1. B3N3H3F3 (#167): r2SCAN+rVV10 first-neighbor distance r(N–H) 1.01 Å, first-neighbor distance r(B–F) 1.35 Å
2. Fe2CuSr3O9 (#164): r2SCAN+U first-neighbor distance r(Fe–O) 1.88 Å, first-neighbor distance r(Cu–O) 1.94 Å, first-neighbor distance r(Sr–O) 2.70 Å
3. C14H19NO2 (#4): r2SCAN+rVV10 first-neighbor distance r(H–O) 0.99 Å, first-neighbor distance r(H–N) 1.01 Å, first-neighbor distance r(C–H) 1.08 Å, first-neighbor distance r(C–O) 1.23 Å, smallest carbon–carbon separation d_min 1.34 Å
4. C15H13NO5S (#2): r2SCAN+rVV10 first-neighbor distance r(C–H) 1.08 Å, first-neighbor distance r(C–O) 1.23 Å, first-neighbor distance r(O–N) 1.23 Å, smallest carbon–carbon separation d_min 1.37 Å, first-neighbor distance r(O–S) 1.49 Å